First-principles data

formula & space group & functional & electron-phonon mass enhancement parameter λ & electron MFP at 300 K [nm] \\
\hline
ScZn2 & Fd-3m, No. 227 & r2SCAN meta-GGA & 0.428 & 4.375 \\